At the r2SCAN+rVV10 level, the (100) surface of Ge2SiS4 (P21/c) (ending in Ge over S) shows an outer atoms move out from slab middle (Ge) of -0.03 Å. According to DFT-r2SCAN, the (11-2) facet of malayaite (CaO5SiSn) (outermost layer O, subsurface O and O) has an outer atoms move out from slab middle (O) of -0.63 Å. At the DFT-r2SCAN level, CLu3Sn (111) (#221) (outermost layer half a layer of C, subsurface Lu3Sn) shows an outer atoms move out from slab middle (C) of -0.29 Å. At the DFT-r2SCAN level, CmPt2 (100) (#227) (outermost layer half a layer of Cm, subsurface 2 Pt) shows an outer atoms move out from slab middle (Cm) of -0.21 Å. At the DFT-r2SCAN level, Ba3Ga2O8Zr (01-12) (#164) (outermost layer O (out of BaO2), subsurface BaO and Ga) shows an outer atoms move out from slab middle (O) of -0.78 Å. At the DFT-r2SCAN level, B2Ir2Sr (001) (#70) (outermost layer Ir, subsurface SrB2) shows an outer atoms move out from slab middle (Ir) of -0.26 Å. At the DFT-r2SCAN level, Cu2PSe4 (001) (#121) (outermost layer half a layer of P, subsurface 2 Se) shows an outer atoms move out from slab middle (P) of -0.59 Å. According to DFT-r2SCAN, BiO4Y (021) (#15) (outermost layer half a layer of O, subsurface O, half a layer of O and O) has an outer atoms move out from slab middle (O) of -1.07 Å.